{"compound": "RuNi3Si8", "space_group": "No. 123", "method": "SevenNet-l3i5 (machine-learned potential)", "cell volume [Å³]": 165.4, "number of formula units Z": 1}